1. MgHfZn2 [No. 123]: r²SCAN small-sphere absorption in water over the 400–700 nm range 14 μm²/μm³, small-sphere absorption in water over the 700–1350 nm range 6.6 μm²/μm³